Task: estimate the DFT-r2SCAN result for the Al(2p) photoemission peak of CuPt-ordered AlGaAs<sub>2</sub> (R3m) (reference: aluminium, in space group 225).
Answer: E<sub>B</sub> referred to the valence-band maximum (VBM) 72.81 eV, XPS chemical shift 0.11 eV, initial-state BE shift -0.50 eV and core-hole screening contribution to the binding energy shift 0.61 eV

Q: What does HSE06+BSE give for tetragonal WSrO<sub>4</sub>?
A: The lowest direct exciton binding energy is 1.814 eV, the energy of the first bright exciton is 4.596 eV and the RI at 589 nm (incl. excitons) is 1.948.
Experiment gives it a refractive index of 1.8678 (scheelite, single crystal, at 808 nm, along c, minimum deviation prism).

Q: What does r²SCAN+rVV10 shifted to the HSE06 gap give for monoclinic Pu<sub>2</sub>UK<sub>3</sub>S<sub>6</sub> (C2/m)?
A: The calculated absorption onset energy minus bandgap is 0.03 eV, the direct optical absorption onset E<sub>onset</sub> at 10 μm⁻¹ is 0.87 eV, the direct optical absorption coefficient α at λ = 589 nm is 12 per μm and the limiting efficiency of a 0.5-micrometre-thick solar cell based on the direct absorption spectrum is 23.7 %.

Task: estimate the DFT-r2SCAN result for trigonal ZnCe<sub>6</sub>Si<sub>2</sub>S<sub>14</sub> (P3).
Answer: opposite-spin valence band edge below the VBM 1.31 eV and opposite-spin conduction band edge above the CBM 0.24 eV

Task: estimate the r²SCAN+rVV10 result for Pb3ZrO5 (P-1) (no spin).
Answer: V/N 16.9 Å³/atom

Q: What does DFT-r2SCAN give for tetragonal PtPd<sub>12</sub>Sb<sub>3</sub> (P4/mmm)?
A: The ρλ along the worst axis is 45.4 ×10⁻¹⁶ Ω m².

Q: What does r²SCAN+U give for tetragonal MoGdRa<sub>2</sub>O<sub>6</sub> (I4/mmm)?
A: The magnetic moment is 0.00 μB per atom.

Task: estimate the r²SCAN with HSE06 band edges result for Mn on Tb's site in TbPO4 (I41/amd) (remark: 4f levels left out).
Answer: (+/0) donor level above the valence band 0.73 eV, (+/0) donor level below the conduction band 7.14 eV, (0/-) acceptor level above the valence band 1.68 eV, (0/-) acceptor level below the conduction band 6.20 eV, (-/4-) transition level above the valence band 7.56 eV and (-/4-) transition level below the conduction band 0.32 eV

Task: estimate the DFT-PBEsol result for tetragonal Lu<sub>2</sub>Pd<sub>2</sub>PBiO<sub>2</sub> (P4mm).
Answer: formation energy per atom -1.78 eV per atom

Task: estimate the r²SCAN+rVV10 result for orthorhombic La<sub>4</sub>SbAs<sub>2</sub> (Cmcm).
Answer: elastic constant C<sub>11</sub> 103 GPa, elastic constant C<sub>12</sub> 46.7 GPa, elastic constant C<sub>13</sub> 33.0 GPa, elastic constant C<sub>22</sub> 81.1 GPa, elastic constant C<sub>23</sub> 48.9 GPa and elastic constant C<sub>33</sub> 76.2 GPa

Q: What does DFT-HSE06 give for interstitial P in Al7BN8 (Cm)?
A: The (+/0) donor level above the valence band is 3.04 eV, the (+/0) donor level below the conduction band is 2.02 eV, the (0/-) acceptor level above the valence band is 3.16 eV, the (0/-) acceptor level below the conduction band is 1.90 eV and the (-/3-) transition level above the valence band is 4.10 eV.

Task: estimate the DFT-r2SCAN result for monoclinic K<sub>3</sub>NbOHF<sub>7</sub> (C2/c).
Answer: ΔE<sub>hull</sub> 16 meV per atom, cohesive energy E<sub>c</sub> 4.56 eV per atom and crystallographic density D<sub>x</sub> 2.88 g/cm³